formula; functional; remark; harmonic heat capacity at 500 K [J/g·K]; harmonic heat capacity at 600 K [J/g·K]
non-crystalline C58H32Si10 (ρ = 2.470 g/cm³); r2SCAN+rVV10; "a learned potential made the glass; the glass is under strong stress"; 1.36; 1.55